Simulation summary

r²SCAN+rVV10 run on AlO3Sb [R-3] finished: mass density = 4.71 g/cm³, decomposition energy (negative if stable) = 1 meV atom⁻¹, atomization energy per atom = 5.43 eV/atom
r2SCAN run on BaIr12Lu11 [P4/mmm] finished: mass density = 15.84 g/cm³, decomposition energy (negative if stable) = 55 meV atom⁻¹, atomization energy per atom = 6.54 eV/atom, Fermi-level density of states = 0.35 per eV per atom
r2SCAN run on Co2Fe2O11Sr4 [R-3m] finished: mass density = 5.09 g/cm³, atomization energy per atom = 5.20 eV/atom
r2SCAN run on NNb5Rh3 [P63/mcm] finished: mass density = 9.61 g/cm³, decomposition energy (negative if stable) = 46 meV atom⁻¹, atomization energy per atom = 6.53 eV/atom, Fermi-level density of states = 1.01 per eV per atom
r2SCAN run on Tl2WO4 [P-3m1] finished: mass density = 7.79 g/cm³, decomposition energy (negative if stable) = 10 meV atom⁻¹, atomization energy per atom = 5.11 eV/atom [measured: Tl2WO4 (hexagonal): density = 7.854 g/cm³]
r2SCAN run on TiSe2 [I41/amd] finished: mass density = 4.948 g/cm³, mean nearest-neighbor separation = 2.521 Å, unit cell dimension a = 5.087 Å, lattice parameter c = 10.68 Å, average distance from the Se site to its 3 nearest neighbors = 2.539 Å [measured: TiSe2 (hexagonal, P-3m1): density = 5.26 g/cm³]
r2SCAN run on B4Mg3 [Immm] finished: mass density = 2.49 g/cm³, atomization energy per atom = 4.33 eV/atom, Fermi-level density of states = 0.163 per eV per atom
PBE run on I3RbV [P63/mmc] finished: mass density = 4.38 g/cm³, decomposition energy (negative if stable) = 8 meV atom⁻¹, atomization energy per atom = 2.91 eV/atom